Simulation summary

C3H5NS2 in P-1 (at 6 GPa) was studied in r2SCAN+D3(BJ), where its average electron effective mass equals 1.87 mₑ.
C17H22O5S in P1 (at 6 GPa) was studied in HSE06+D3(BJ) (remark: doubtful: the cell isn't fully relaxed), where its average electron effective mass equals 6.95 mₑ.